Within r²SCAN+SOC, monoclinic ordered Hg₀.₅Cd₀.₅Se [Cm] (remark: The undoped crystal's own electrons and holes change the coefficient by 10 μV/K or more up to 10¹⁹ per cm³ at 300 K, up to 10¹⁹ at 600 K and up to 10²⁰ at 900 K, and the second set's often at heavier doping and lower temperature too. Those values, of which some even have their sign reversed, hang on the gap, and on giving electrons and holes the same relaxation time. r2SCAN usually makes a gap too narrow. HSE06 gives these bands a gap of 0.54 eV) is found to have an undoped Seebeck coefficient along the third-best conducting direction at 300 K of -134 μV K⁻¹, an undoped Seebeck coefficient along the third-best conducting direction at 600 K of -99 μV K⁻¹ and an undoped Seebeck coefficient along the third-best conducting direction at 900 K of -85 μV K⁻¹.
Within r²SCAN+rVV10 with HSE06 band edges, a P6̄m2 WN(0001)/R3̄c Al₂O₃(112̄3) stack, coincidence cell 3 (remark: this method failed a lab check: a barrier's change between two metals on one substrate) is found to have an electron injection barrier of 3.72 eV and a hole injection barrier of 4.48 eV.
Within PBEsol+SOC, LaPt2B [P6222] is found to have a phonon energy at which the cumulative resistivity at 77 K reaches 50% of its total of 8.7 meV.
orthorhombic N₃Sr₂Ta [Cmc2₁] was studied in r2SCAN meta-GGA, where its highest polar LO phonon frequency equals 887 cm⁻¹.